formula & space group & method & remark & result \\
\hline
TeO2 & Fdd2 & DFT (r2SCAN) & signs depend on the cell's orientation & piezo constant e15 -1.26 C/m2; piezo constant e24 -1.64 C/m2; piezo constant e31 -0.73 C/m2; piezo constant e32 -0.59 C/m2; piezo constant e33 -0.86 C/m2 \\
NNbO$_2$Sr & Ima2 & PBEsol+DMFT & - & largest long-lived d-shell local moment in the paramagnetic state 0.030 μ_B; max. instantaneous d moment 1.468 μ_B \\
K$_2$PtS$_2$ & Immm & DFT (r2SCAN) & - & lowest Γ-point phonon frequency excluding acoustic modes (imaginary reported as negative) 90.22 1/cm; ε$_∞$ (isotropic average) 4.968; static refractive index n(0) averaged over directions 2.229 \\
As$_3$SnTe$_6$ & P2$_1$/m & r2SCAN+rVV10 & - & elastic constant C$_{46}$ 6.8 GPa \\